Calculated properties

DFT-r2SCAN run on crystalline MoTa on amorphous HfO2 with 2 O/nm² between them (remark: a learned potential made the glass) finished: electrode work function (WF) after interface cleavage = 4.809 eV, W_sep (unrelaxed) = 2.794 J/m²
DFT-r2SCAN run on ZnSc6P2S3 (C2/m) finished: Vzz(Zn) = -5.50 ×10²¹ V/m², asymmetry parameter η of the Zn EFG tensor = 0.04, Zn quadrupolar coupling constant CQ (absolute value) = 16.2 MHz, highest pure quadrupole resonance frequency of zinc = 4.87 MHz, Vzz(P) = 0.39 ×10²¹ V/m², asymmetry parameter η of the P EFG tensor = 0.82